Q: What does HISS give for Ba₅SrS₂Se₄ (space group C2/m, No. 12)?
A: The unit cell volume is 821.3 Å³, the number of formula units Z is 2 and the volume per atom is 34.22 Å³.

Q: What does revPBE give for BaCuSF (barium copper sulfur fluoride) (space group P4/nmm, No. 129)?
A: The cell volume V (Z = 2) is 160.1 Å³.

Task: estimate the rev-vdW-DF2 result for AgInH2O2 (space group Amm2).
Answer: cell volume 140.3 Å³, number of atoms in the cell 12 and volume per atom 11.69 Å³

Task: estimate the r²SCAN result for SrRh₄As₃ (space group P4/mmm, No. 123).
Answer: volume of the unit cell 145.1 Å³ and number of formula units Z 1

Q: What does revPBE give for cooperite (platinum(II) sulfide)?
A: The unit cell volume is 77.48 Å³, the number of formula units Z is 2 and the volume per atom is 19.37 Å³.

Task: estimate the GGA-PBEsol result for ZnGaAsS (space group R3m).
Answer: volume of the unit cell (hexagonal axes) 252.3 Å³ and number of atoms in the cell 12

Task: estimate the GGA-PBEsol result for InGaPSb (space group Cm, No. 8).
Answer: cell volume V (16 atoms) 428.6 Å³ and volume per atom 26.79 Å³

Q: What does GGA-PBE give for Sm₃Co₄Si₁₆ (space group I4/mmm, No. 139)?
A: The unit-cell volume is 745.2 Å³ and the number of formula units Z is 2.

Q: What does r2SCAN+D3(BJ) give for C₂H₈CdI₂N₄S₂ (space group P2₁/c, No. 14)?
A: The unit cell volume is 1171 Å³ and the number of formula units Z is 4.

Task: estimate the GGA-PBEsol result for NbSiC2 (space group P-4m2).
Answer: unit cell volume 48.89 Å³ and number of atoms in the cell 4

Q: What does r²SCAN give for HgGaAsCl₂ (space group Fddd, No. 70)?
A: The volume of the conventional unit cell is 2221 Å³ and the number of atoms in the cell is 80.

Q: What does SevenNet-l3i5 (machine-learned potential) give for Sr₂NbTiO₆ (space group P4/mmm, No. 123)?
A: The volume of the unit cell is 130.2 Å³ and the number of formula units Z is 1.